| Crystal | Space group | Functional | Result |
|---|---|---|---|
| Mn<sub>2</sub>Pt<sub>9</sub>Ag | P4/mmm, No. 123 | r2SCAN meta-GGA | elastic stiffness constant C<sub>11</sub> 293 GPa; elastic stiffness constant C<sub>12</sub> 192 GPa; elastic stiffness constant C<sub>13</sub> 186 GPa; elastic stiffness constant C<sub>33</sub> 297 GPa; elastic stiffness constant C<sub>44</sub> 94.8 GPa; elastic stiffness constant C<sub>66</sub> 102 GPa |
| Nb<sub>12</sub>MoO<sub>33</sub> | P1, No. 1 | r2SCAN meta-GGA | elastic stiffness constant C<sub>11</sub> 293 GPa; elastic stiffness constant C<sub>12</sub> 128 GPa; elastic stiffness constant C<sub>13</sub> 112 GPa; elastic stiffness constant C<sub>22</sub> 296 GPa; elastic stiffness constant C<sub>23</sub> 79.7 GPa; elastic stiffness constant C<sub>33</sub> 302 GPa |
| Sr2ZnSi2 | C2/m | r2SCAN meta-GGA | elastic stiffness constant C<sub>44</sub> 44.9 GPa; elastic stiffness constant C<sub>55</sub> 39.1 GPa; elastic stiffness constant C<sub>66</sub> 31.0 GPa; elastic stiffness constant C<sub>15</sub> -5.7 GPa; elastic stiffness constant C<sub>25</sub> 1.9 GPa; elastic stiffness constant C<sub>35</sub> -17.6 GPa |
| Ag<sub>5</sub>Se<sub>2</sub>F<sub>2</sub> | C2/m, No. 12 | r2SCAN meta-GGA | elastic stiffness constant C<sub>44</sub> 7.3 GPa; elastic stiffness constant C<sub>55</sub> 28.1 GPa; elastic stiffness constant C<sub>66</sub> 1.4 GPa; elastic stiffness constant C<sub>15</sub> 3.4 GPa; elastic stiffness constant C<sub>25</sub> 11.7 GPa; elastic stiffness constant C<sub>35</sub> 6.8 GPa |